1. AuPtPdTe4 [Imma]: r2SCAN+rVV10 average interband dielectric loss factor ε″ over the 800–2500 nm band 31
2. MoTa2W6Nb3 [Immm]: HISS calculated band gap 0.00 eV